DFT results

Calculations on GaAlN2 (space group Pmc21) with DFT (r2SCAN) yield a calculated E$_{g}$ (nonpolar reference) of 2.69 eV. Calculations on Bi2MnTiO6 (space group R3) with r2SCAN+U yield a calculated E$_{g}$ (nonpolar reference) of 2.25 eV.